r²SCAN gives Ruddlesden–Popper NaLaTiO4 a phonon contribution to the entropy (T = 50 K) of 12.6 J/(mol K), a phonon contribution to the entropy (T = 100 K) of 45.5 J/(mol K), a phonon contribution to the entropy (T = 200 K) of 111.3 J/(mol K), a phonon contribution to the entropy (T = 298 K) of 163.8 J/(mol K), a phonon contribution to the entropy (T = 600 K) of 271.6 J/(mol K) and a phonon contribution to the entropy (T = 1000 K) of 357.0 J/(mol K).